Simulation summary

crystal  symmetry  functional  plasma energy [eV]  root-mean-square Fermi velocity [×10⁵ m/s]  figure of merit ρ0λ [×10⁻¹⁶ Ω m²]  lowest free-carrier plasma energy [eV]  plasma frequency along the direction where it is highest [eV]  figure of merit ρλ along the optimal transport axis [×10⁻¹⁶ Ω m²]
tetragonal ordered Zr0.5Ti2.5Zn2  P4/mmm  DFT (r2SCAN)  2.39  2.62  24.9  1.00  2.84  18.1
orthorhombic HfNb2Fe  Cmcm  DFT (r2SCAN)  3.52  3.00  13.1  2.75  4.68  7.72